RhGa6 (C2/c)
functional: r2SCAN meta-GGA
real dielectric function ε1(633 nm): -11
Im(ε) at 633 nm: 36

CaNiGe3 (I4mm)
functional: r2SCAN meta-GGA
real dielectric function ε1(633 nm): 6.0
Im(ε) at 633 nm: 24

Sr2Pt3ZnAl4 (P-4m2)
functional: r2SCAN meta-GGA
real dielectric function ε1(633 nm): -11
Im(ε) at 633 nm: 15

Ba3Mg2P4 (C2/m)
functional: r²SCAN+rVV10
real dielectric function ε1(633 nm): 12
Im(ε) at 633 nm: 2.2

Mg2RhPt5 (Pbam)
functional: r2SCAN meta-GGA
real dielectric function ε1(633 nm): -15
Im(ε) at 633 nm: 23

Ce3Ni6Si2 (Im-3m)
functional: r2SCAN meta-GGA
real dielectric function ε1(633 nm): -5.6
Im(ε) at 633 nm: 28

TiNbSnC (P-3m1)
functional: r2SCAN meta-GGA
real dielectric function ε1(633 nm): 1.0
Im(ε) at 633 nm: 14

MoNiAu2 (P4mm)
functional: r2SCAN meta-GGA
real dielectric function ε1(633 nm): -9.3
Im(ε) at 633 nm: 23

Ti2PdSi2 (C2/m)
functional: r2SCAN meta-GGA
real dielectric function ε1(633 nm): 1.6
Im(ε) at 633 nm: 20

Mg3RhPd2In3 (P-62m)
functional: r2SCAN meta-GGA
real dielectric function ε1(633 nm): -9.1
Im(ε) at 633 nm: 13

LiOsO4 (P2/c)
functional: r2SCAN meta-GGA
real dielectric function ε1(633 nm): 4.9
Im(ε) at 633 nm: 0.15

La3Zn4Si2 (C2/m)
functional: r2SCAN meta-GGA
real dielectric function ε1(633 nm): 1.9
Im(ε) at 633 nm: 18

PrNiGa (Pnma)
functional: r2SCAN meta-GGA
real dielectric function ε1(633 nm): 4.7
Im(ε) at 633 nm: 21

Mg14ZnAlO16 (Pmmm)
functional: r2SCAN meta-GGA
real dielectric function ε1(633 nm): 0.26
Im(ε) at 633 nm: 2.4

SrIrGa2 (R-3m)
functional: r2SCAN meta-GGA
real dielectric function ε1(633 nm): -6.6
Im(ε) at 633 nm: 12

ZrPd2Si2 (Cmc2_1)
functional: r2SCAN meta-GGA
real dielectric function ε1(633 nm): 1.5
Im(ε) at 633 nm: 16

KTi6S8 (P-3)
functional: r2SCAN meta-GGA
real dielectric function ε1(633 nm): -0.33
Im(ε) at 633 nm: 9.5

Ti4Co3Rh (R-3m)
functional: r2SCAN meta-GGA
real dielectric function ε1(633 nm): 12
Im(ε) at 633 nm: 19

W2Mo (I4/mmm)
functional: r2SCAN meta-GGA
real dielectric function ε1(633 nm): 5.4
Im(ε) at 633 nm: 29

BaSr2Ag2Sn2 (R-3m)
functional: r2SCAN meta-GGA
real dielectric function ε1(633 nm): 6.7
Im(ε) at 633 nm: 18

Rb2PtNpO6 (I4/mmm)
functional: r2SCAN meta-GGA
real dielectric function ε1(633 nm): 3.7
Im(ε) at 633 nm: 6.8

Ca2ZnIn (P4/mmm)
functional: r2SCAN meta-GGA
real dielectric function ε1(633 nm): -6.9
Im(ε) at 633 nm: 11

Y6SeS5 (C2/m)
functional: r2SCAN meta-GGA
real dielectric function ε1(633 nm): -7.9
Im(ε) at 633 nm: 3.1

Ta3NiC (Cmcm)
functional: r2SCAN meta-GGA
real dielectric function ε1(633 nm): 0.40
Im(ε) at 633 nm: 24

TiNb4Zn (P4/mmm)
functional: r2SCAN meta-GGA
real dielectric function ε1(633 nm): -5.5
Im(ε) at 633 nm: 22

TiTaW14 (Cmmm)
functional: r2SCAN meta-GGA
real dielectric function ε1(633 nm): -1.6
Im(ε) at 633 nm: 25

Ta4BS5 (C2/m)
functional: r2SCAN meta-GGA
real dielectric function ε1(633 nm): 15
Im(ε) at 633 nm: 13

IrPtGe4 (I4_1/amd)
functional: r2SCAN meta-GGA
real dielectric function ε1(633 nm): -6.3
Im(ε) at 633 nm: 16

Sc2IrSn (P4/mmm)
functional: r2SCAN meta-GGA
real dielectric function ε1(633 nm): 4.7
Im(ε) at 633 nm: 21

PtCuGa (C2/m)
functional: r2SCAN meta-GGA
real dielectric function ε1(633 nm): -9.7
Im(ε) at 633 nm: 12

Sc4Cu3Ga (R-3m)
functional: r2SCAN meta-GGA
real dielectric function ε1(633 nm): 0.66
Im(ε) at 633 nm: 11

Li8PbSn2 (R-3m)
functional: r2SCAN meta-GGA
real dielectric function ε1(633 nm): 1.6
Im(ε) at 633 nm: 12